Computed values

r2SCAN run on Ba2CaP2O8 (C2/m) finished: Ba-site Vzz = 8.55 ×10²¹ V/m², EFG asymmetry parameter η at the Ba site = 0.85, magnitude of CQ(Ba) = 48.8 MHz, maximum barium nuclear quadrupole resonance (NQR) frequency = 27.2 MHz, Ca-site Vzz = 12.2 ×10²¹ V/m², EFG asymmetry parameter η at the Ca site = 0.22
r2SCAN run on ZnCd2Se3 (Cc) (remark: doubtful) finished: static εr = 10.0
r2SCAN run on Al2Ga2InP5 (Cm) finished: average volume per atom = 21.4 Å³/atom
r2SCAN+rVV10 run on hexagonal Mg(0001)/tetragonal ZnGeP2(100) stack, fit 3 (remark: this method failed a lab check: work of separation) finished: interface separation energy = 1.15 J m-2
r2SCAN+rVV10 with HSE06 band edges run on In2TeSe4 (I4/m), In_Se defect, Δμ at the growth limit of lowest defect ΔHf finished: formation energy in the +3 charge state with the Fermi level at the valence band maximum = 0.45 eV, formation energy in the +2 charge state with the Fermi level at the valence band maximum = 1.09 eV, formation energy in the +1 charge state with the Fermi level at the valence band maximum = 1.81 eV
LAK run on VNi2Si (Pmc21) finished: D(E) averaged from about 0.2 eV below to about 0.2 eV above EF = 0.681 states/eV per atom
r2SCAN run on SnYbLa (I4/mmm) finished: abs. cross section per particle volume (small sphere in water, 400–700 nm) = 18 μm²/μm³, abs. cross section per particle volume (small sphere in water, 700–1350 nm) = 5.0 μm²/μm³
r2SCAN run on Au2CaO4 (I41/a) finished: u_rms,∥c(Ca, 298 K) = 0.089 Å, rms displacement of Ca perpendicular to c at 298 K = 0.083 Å, u_rms,∥c(Au, 298 K) = 0.058 Å, rms displacement of Au perpendicular to c at 298 K = 0.065 Å, u_rms,∥c(O, 298 K) = 0.073 Å, rms displacement of O perpendicular to c at 298 K = 0.085 Å
r2SCAN run on La2Te2HF (P-6m2) finished: B0 = 68 GPa
r2SCAN+rVV10 run on Sn4YCsS10 (P-1) finished: monolayer ionization potential = 7.28 eV, vacuum level offset ΔE_vac between the two sides of an isolated layer = 0.00 eV, theoretical band gap increase from bulk to freestanding monolayer = 0.07 eV, net sheet magnetisation of a free-standing layer = 0 μB per nm², area-normalized exfoliation energy = 16.0 meV/Å^2
r2SCAN run on ZnHo2S4 (Pnma) (remark: 4f levels left out) finished: energy above hull (E_hull) = 16 meV per atom, volumetric mass density = 5.26 g/cm³
r2SCAN+rVV10 with HSE06 band edges run on trigonal MgO2H2(0001)/cubic GaAs(111)B heterostructure finished: valence band discontinuity ΔEv (positive if higher in MgO2H2) = -4.49 eV, conduction band discontinuity ΔEc (positive if higher in MgO2H2) = 0.752 eV
r2SCAN run on Mn2CsP2 (I4/mmm) finished: dω/dP of the highest-frequency phonon = 6.1 cm-1/GPa, mode gamma of the highest-energy phonon = 0.56, minimum mode Grüneisen parameter γ_min (ω ≥ 50 cm-1) = 0.5, bulk modulus = 30 GPa
r2SCAN+rVV10 run on rhombohedral Bi2Se3 (R-3m) finished: degree of elongation of the equilibrium particle shape = 1, Wulff shape flatness = 2.918, dominant facet family's share of the equilibrium crystal shape (ECS) area = 55 %, Wulff-averaged surface energy = 0.29 J m-2, E_form (5 nm NP) = -0.355 eV per atom
r2SCAN+rVV10 with HSE06 band edges run on BaP4Te2 (Pnma), O_P defect, 4c site (0.1, 0.25, 0.67), most favorable growth conditions for this defect (remark: further charges may be stable) finished: formation energy in the +1 charge state with the Fermi level at the valence band maximum = 1.47 eV, formation energy in the 0 charge state with the Fermi level at the valence band maximum = 2.26 eV, formation energy in the -1 charge state with the Fermi level at the valence band maximum = 2.88 eV
r2SCAN run on ZrSiS (P4/nmm) finished: imaginary dielectric function ε2 (interband only) at 3 eV = 12, imaginary dielectric function ε2 (interband only) at 5 eV = 12
r2SCAN run on FeTa3 (Pm-3n) finished: reflectance at 450 nm = 64 %, reflectance at 550 nm = 66 %, reflectance at 633 nm = 69 %, reflectance at 650 nm = 69 %
r2SCAN run on Ca2PtO2H2S2 (C2/m) finished: theoretical bandgap energy = 0.86 eV
r2SCAN+rVV10 run on Ba2Pd2Ga (R-3m) finished: CIE 1976 lightness = 70, CIELAB a* = 0.00, b* = -1, chroma C* = 1
r2SCAN+rVV10 with HSE06 band edges run on Mo0.75W0.25Se2 on Sb2Te2Se (remark: this method failed a lab check: barrier for holes) finished: valence band discontinuity ΔEv (positive if higher in Sb2Te2Se) = 0.358 eV
r2SCAN+rVV10 run on (10-1) C16H16I2O14Zn2 surface (C2), top layer O (out of HO), then O (out of HO), 2 H, C (out of COI), OI (out of COI), H (out of HO), H (out of HO) and CH finished: filled surface-state position with respect to the VB maximum = 0.53 eV, isotropic part of the surface stress tensor (positive for tension) = -0.3 N/m
PBEsol+D3(BJ) run on BiNa2AgBr6 (R3) finished: electron effective mass = 0.76 mₑ
r2SCAN run on Zn2BaSi2O7 (Cmcm) finished: shear modulus μ = 29.8 GPa, Young's modulus = 81.1 GPa, Poisson ratio (ν) = 0.36, volumetric mass density = 4.31 g/cm³, bulk modulus (K) = 90.4 GPa, elastic anisotropy (universal index) = 1.2
r2SCAN run on Zr5Sb3P (P63/mcm) finished: n(Zr 4d) per atom summed over filled states = 3.3, occupied Zr 4d band center relative to the Fermi level = -2.56 eV, n(Sb 5s) per atom summed over filled states = 1.5, occupied Sb 5s band center relative to the Fermi level = -10.58 eV, n(Sb 5p) per atom summed over filled states = 3.5, occupied Sb 5p band center relative to the Fermi level = -4.00 eV
HSE06 run on AlCdBO4 (I-4) finished: theoretical Eg^dir = 5.31 eV, theoretical E_gap with SO coupling = 4.85 eV
r2SCAN run on La2MnPt4Si3 (P-4m2) finished: mean Bader charge on lanthanum atoms = 1.64 e, mean Bader charge on manganese atoms = 0.79 e, mean Bader charge on platinum atoms = -1.49 e, mean Bader charge on silicon atoms = 0.63 e
r2SCAN run on Ru2CaO6 (P-31m), at T = 300 K finished: κph = 8.6 W/m·K, lattice thermal conductivity without isotope scattering = 8.7 W/m·K, lattice thermal conductivity at a grain size of 100 nm = 6.1 W/m·K, lattice component of thermal diffusivity = 3.5 mm²/s, isochoric heat capacity per unit volume = 2.48 MJ/(m³ K), specific-heat-weighted anharmonic phonon linewidth in percent of frequency = 1.2
PBEsol, Reuss's bound at 300 K, on the crystal relaxed again in that run on LaB6 (Pm-3m) finished: B0 = 173 GPa [observed: bulk modulus 164 GPa (CaB6 type)]
r2SCAN run on MoAg2Te4O12 (C2/c) finished: shear modulus μ = 15 GPa, Young's modulus = 40 GPa
HSE06 run on cubic SiGe(110)/cubic AlP(110) heterostructure (remark: not checked against measurements) finished: valence band discontinuity ΔEv (positive if higher in SiGe) = 1.55 eV
r2SCAN run on In8MgSr2 (P4/mmm) finished: hyperbolic window width = 0.00 eV, average interband ε₂ between 800 and 2500 nm = 59
r2SCAN run on InLaPO (R-3m) finished: average volume per atom = 22.1 Å³/atom